Calculated properties

We ran PET-MAD-S 1.6 (machine-learned potential) on orthorhombic Cd3Mg (Pmmn, orthorhombic) and found that its volume of the unit cell is 167.4 Å³ and its number of atoms in the cell is 8.

When trigonal MoSe4Sn (P3m1, trigonal) is calculated with vdW-DF-C09, the conventional cell volume is 137.5 Å³, the number of formula units Z is 1 and the volume per atom is 22.91 Å³.

When rocksalt PbS is calculated with CHGNet 0.3.0 (machine-learned potential), the volume of the unit cell (Z = 4) is 217.2 Å³.

When rhombohedral C6TiW5 (R-3m, rhombohedral) is calculated with DFT-r2SCAN, the conventional cell volume (hexagonal axes) is 371.9 Å³ and the number of atoms in the cell is 36.

When cubic CrFe3Te4 (P-43m, cubic) is calculated with MACE-MPA-0 (machine-learned potential), the volume of the conventional unit cell (Z = 1) is 194.4 Å³.

When monoclinic O3Pd5S5 (Cm, monoclinic) is calculated with DFT-r2SCAN, the cell volume is 428.7 Å³ and the number of atoms in the cell is 26.

We ran DFT-PBEsol on orthorhombic AuNi3 (Pmmm, orthorhombic) and found that its volume of the conventional unit cell is 48.46 Å³ and its number of atoms in the cell is 4.

We ran DFT-r2SCAN on RbSrH2F (P4/mmm) and found that its cell volume V (Z = 1) is 108.5 Å³.

When tetragonal Cu6PtZn (P4/mmm, tetragonal) is calculated with DFT-r2SCAN, the unit cell volume is 97.75 Å³ and the number of atoms in the cell is 8.

We ran DFT-PBEsol on Si4GeSn3 (P2) and found that its volume of the conventional unit cell is 202.3 Å³ and its number of atoms in the cell is 8.

When cubic MnMoSb (F-43m, cubic) is calculated with DFT-r2SCAN, the unit cell volume (12 atoms) is 204.2 Å³.

When rhombohedral B3InN3P (R3m, rhombohedral) is calculated with r²SCAN-L, the unit cell volume (hexagonal axes) is 233.3 Å³ and the number of formula units Z is 3.

We ran SevenNet-0 (machine-learned potential) on cubic Ir7Mo (Fm-3m, cubic) and found that its unit cell volume is 469.5 Å³, its number of atoms in the cell is 32 and its volume per atom is 14.67 Å³.

We ran DFT-r2SCAN on orthorhombic Ag2O4Te (Pbcn, orthorhombic) and found that its unit cell volume is 389.2 Å³, its number of atoms in the cell is 28 and its volume per atom is 13.90 Å³.

We ran DFT-r2SCAN on monoclinic BaO8OsP2 (C2/m, monoclinic) and found that its unit cell volume is 331.4 Å³, its number of formula units Z is 2 and its volume per atom is 13.81 Å³.

We ran SCAN on ZrTe2 (P21/m) and found that its cell volume V (Z = 2) is 176.6 Å³ and its volume per atom is 29.43 Å³.

When tetragonal AuPdSb (P4/nmm, tetragonal) is calculated with DFT (LDA), the cell volume V is 120.7 Å³ and the number of formula units Z is 2.

When La6Rh3C (P21/c) is calculated with DFT-r2SCAN, the conventional cell volume (20 atoms) is 537.4 Å³ and the volume per atom is 26.87 Å³.

When CsIrS2 (P63/mmc) is calculated with DFT (LDA), the unit cell volume is 167.7 Å³ and the number of formula units Z is 2.

When rhombohedral Na4P2Zn (R-3m, rhombohedral) is calculated with r²SCAN+rVV10, the volume of the conventional unit cell (hexagonal axes, Z = 3) is 514.7 Å³.

When monoclinic Ag2Cl6Pu (C2/m, monoclinic) is calculated with DFT-HSE06, the unit cell volume is 535.2 Å³ and the number of formula units Z is 2.

We ran SevenNet-l3i5 (machine-learned potential) on monoclinic O3PrSm (P2/m, monoclinic) and found that its unit cell volume (10 atoms) is 155.8 Å³.

When cubic Pd2PtSb (F-43m, cubic) is calculated with DFT-r2SCAN, the unit cell volume (Z = 4) is 262.6 Å³.

We ran PET-MAD-S 1.6 (machine-learned potential) on tetragonal AlHf5Pb2 (I4/mcm, tetragonal) and found that its cell volume V (Z = 4) is 688.0 Å³ and its volume per atom is 21.50 Å³.

When rhombohedral Na3O8Rh3Sn (R-3m, rhombohedral) is calculated with DFT-r2SCAN, the cell volume V (hexagonal axes, 45 atoms) is 531.9 Å³.

When trigonal HfS5SeTa2 (P3m1, trigonal) is calculated with r²SCAN+D3(BJ)+SOC, the unit cell volume (Z = 1) is 186.6 Å³.

When LiNbO3-type MnO3Sn is calculated with SevenNet-l3i5 (machine-learned potential), the unit cell volume (hexagonal axes) is 369.8 Å³ and the number of atoms in the cell is 30.

When trigonal Al2GaNP2 (P3m1, trigonal) is calculated with DFT-r2SCAN, the unit-cell volume (6 atoms) is 101.5 Å³.

We ran DFT-r2SCAN on Cd2Ga2O5 (R3m) and found that its conventional cell volume (hexagonal axes) is 341.6 Å³ and its number of formula units Z is 3.

We ran r²SCAN+rVV10 on monoclinic Cs4O3Pb (P21, monoclinic) and found that its volume of the unit cell is 912.3 Å³, its number of formula units Z is 4 and its volume per atom is 28.51 Å³.

We ran rigid-ion Morse (force field) on ScAlO3 (R3c) and found that its unit cell volume (hexagonal axes, Z = 6) is 301.2 Å³.

We ran DFT (LDA) on TaCoSi (F-43m) and found that its unit cell volume is 170.4 Å³, its number of atoms in the cell is 12 and its volume per atom is 14.20 Å³.